First-principles data

At the r2SCAN+rVV10 level, C5H4ClNO2 (P21/c) shows a nitrogen electric field gradient (Vzz) of -9.55 ×10²¹ V/m², a N-site field-gradient asymmetry parameter of 0.88, a magnitude of CQ(N) of 4.72 MHz, a highest-frequency N NQR line of 4.58 MHz, a chlorine electric field gradient (Vzz) of 36.9 ×10²¹ V/m² and a Cl-site field-gradient asymmetry parameter of 0.09.
According to r2SCAN+rVV10 shifted to the HSE06 gap, NbLiI6 (C2/m) has a static refractive index n(0) of 3.00, an electronic contribution to the dielectric constant of 9.00, a n at 589 nm of 2.92, a static electronic birefringence of 0.246, a refractive-index anisotropy at 589 nm of 0.910 and a direct absorption onset at α = 1 μm⁻¹ of 1.10 eV.
At the r2SCAN+rVV10 level, NH4Gd(C2O4)2·H2O (P2/c) shows a minimum H–O interatomic distance of 0.98 Å, a minimum N–H interatomic distance of 1.03 Å, a minimum C–O interatomic distance of 1.25 Å and a minimum Gd–O interatomic distance of 2.34 Å.
According to r2SCAN, AgRhS2O8 (C2/m) has a number of electrons in occupied 2p states per O atom of 4.8 and a centre of gravity of the occupied O 2p states with respect to the top of the valence band of -4.59 eV.